Calculated properties

r2SCAN+D3(BJ)-ATM predicts that tetragonal Zn4S2SeTe (P-4m2, tetragonal) has a volume of the unit cell of 177.4 Å³, a number of formula units Z of 1 and a volume per atom of 22.18 Å³.
r2SCAN predicts that trigonal MoZrN2 (P31m, trigonal) has a volume of the unit cell of 140.4 Å³ and a number of atoms in the cell of 12.
PBE predicts that CoInCu (P3m1) has a volume of the unit cell (3 atoms) of 46.12 Å³.
SevenNet-l3i5 (machine-learned potential) predicts that cubic Al2OsTi (F-43m, cubic) has a volume of the unit cell (16 atoms) of 228.1 Å³ and a volume per atom of 14.25 Å³.